DFT results

crystal  symmetry  method  resistivity times mean free path along worst axis [×10⁻¹⁶ Ω m²]
Al3GaIr4  P4/mmm, No. 123  DFT-r2SCAN  24.3